When LaY2Ni6 (space group P6/mmm) is calculated with r2SCAN, the electronic density of states at the Fermi level N(EF) is 0.40 per eV per atom.
When the (20-1) Y3RhSi3 surface (space group C2/m) (terminated by Y over YSi) is calculated with r2SCAN, the workfunction is 2.6 eV.
We ran r2SCAN on the (110) surface of Ca2BeSi2O7 (space group P-421m) (ending in Ca over 2 O, from the bulk band edges) and found that its surface ionization potential is 6.1 eV.
When YZrSe3 (space group C2) is calculated with r²SCAN+rVV10, the Y-4d N(EF) per eV per Y atom is 0.49, the Zr-4d N(EF) per eV per Zr atom is 1.43 and the Se-4p N(EF) per eV per Se atom is 0.11.
We ran r²SCAN+D3(BJ) on a neutral S vacancy (site 4 of 7) in Ti2Mo2S7Te (space group P3m1) (36-atom cell) and found that its average displacement of first-nearest-neighbor atoms away from the defect site is 0.022 Å and its largest displacement of a host atom is 0.135 Å.
When C7H5Br2NO (space group P212121) is calculated with r²SCAN+rVV10, the energy above hull (E_hull) is 292 meV atom⁻¹, the atomization energy per atom is 4.87 eV/atom and the crystallographic density Dx is 2.28 g/cc.
When CaY2Ir2 (space group P4/mbm) is calculated with r2SCAN, the ε′(633 nm) is -2.1 and the imaginary part of the relative permittivity at 633 nm is 19.
We ran r2SCAN on Pr4NS3Cl3 (space group P63mc) and found that its rigidity modulus is 22.1 GPa, its Young's modulus E is 59.1 GPa, its Poisson's ratio σ is 0.34, its crystallographic density Dx is 4.87 g/cc, its incompressibility K is 61.5 GPa and its universal anisotropy factor AU is 0.48.
When Th2CoC (space group Cmcm) is calculated with r2SCAN, the E_form is -0.3 eV/atom.
When Ba3GaSb (space group C2/m) is calculated with r²SCAN+rVV10, the volume scaling exponent of the magnetic moment is 0.71 and the incompressibility K is 21.1 GPa.
When Mn(N2H4)(SO4) (space group Pccn) is calculated with r2SCAN, the energy above hull (E_hull) is 117 meV atom⁻¹, the atomization energy per atom is 4.00 eV/atom and the crystallographic density Dx is 2.67 g/cc.
We ran r²SCAN+rVV10 on Na3CaEu2BiSb2 (space group Amm2) and found that its E_form is -0.9 eV/atom.